When V7Ge (Pm-3) is calculated with r²SCAN, the energy above the convex hull is 0.0 meV/atom, the cohesion energy is 4.78 eV per atom, the DOS at the Fermi level is 0.88 per eV per atom, the bare linear specific-heat coefficient γ_b is 16.48 mJ/(mol K²) and the crystallographic density D_x is 6.69 g/cm³.
We ran r²SCAN on Pd2La2Ca (P4/mbm) and found that its energy above the convex hull is 12 meV/atom, its cohesion energy is 4.30 eV per atom, its DOS at the Fermi level is 0.81 per eV per atom, its bare linear specific-heat coefficient γ_b is 9.60 mJ/(mol K²) and its crystallographic density D_x is 6.50 g/cm³.